We ran r2SCAN on LaNiAsN [P4/nmm, tetragonal] and found that its enthalpy of formation is -0.82 eV/atom.

We ran r²SCAN+U on MnSiO3 [R-3, rhombohedral] and found that its enthalpy of formation is -2.60 eV/atom. Measurements on MnSiO3 (P-1) find a formation enthalpy of -315.7 kcal/mol (298 K, crystalline).

We ran r²SCAN+rVV10 on CsLiWO4 [F-43m, cubic] and found that its enthalpy of formation is -2.42 eV/atom.

We ran r²SCAN+rVV10 on BaInS2Cl [C222_1, orthorhombic] and found that its enthalpy of formation is -1.78 eV/atom.

When Ti3MoC4 [P4/mmm] is calculated with r2SCAN, the enthalpy of formation is -0.74 eV/atom.

We ran PBEsol on LiRuGa2 [Fm-3m, cubic] and found that its enthalpy of formation is -0.35 eV/atom.

When LiNi2Si2 [I4/mmm, tetragonal] is calculated with r2SCAN, the enthalpy of formation is -0.39 eV/atom.

We ran MS2 on BaPd2P2 [I4/mmm] (remark: doubtful: it includes the strain energy of another functional's geometry) and found that its enthalpy of formation is -0.67 eV/atom.